Q: What does r2SCAN give for the CaOsO3(012) surface (Pnma, #62)?
A: The surface energy is 1.4 J m⁻².